## LiAgF4 (I4/mcm)
r2SCAN+rVV10 results
magnetic moment: 0.00 μB/formula unit

## Ta5VN6 (P-6m2)
r²SCAN results
magnetic moment: 0.00 μB/formula unit

## 1T-molybdenum(IV) sulfide
r2SCAN+rVV10 results
magnetic moment: 0.00 μB/formula unit

## Y₂Mn₃Sb₃O₁₄ (#12)
r2SCAN+U results
magnetic moment: 4.00 μB/formula unit

## rubidium lead fluoride (RbPbF₃) (#63)
r2SCAN+rVV10 results
magnetic moment: 0.00 μB/formula unit

## InGa₅N₆ (#156)
r²SCAN results
magnetic moment: 0.00 μB/formula unit

## V3SeS3 (Cm)
r²SCAN results
remark: doubtful: the cells may be in different spin or electronic states, so their differences needn't come from the stated change; another spin order may be lower
magnetic moment: 6.98 μB/formula unit

## Ba2Al6S11 (P1)
HSEsol results
magnetic moment: 0.00 μB/formula unit

## Cd₂MnS₃ (#44)
GGA-PBE results
remark: another spin order may be lower
magnetic moment: 5.00 μB/formula unit

## Ca₂GdTaO₆ double perovskite
r²SCAN results
remark: the magnetic order is undecided
magnetic moment: 7.0 μB/formula unit

## Dy₂Se₂S (#71)
r2SCAN+rVV10 results
remark: 4f moments left out
magnetic moment: 0.00 μB/formula unit

## Sr₂NiOsO₆ (#87)
r2SCAN+U results
magnetic moment: 4.0 μB/formula unit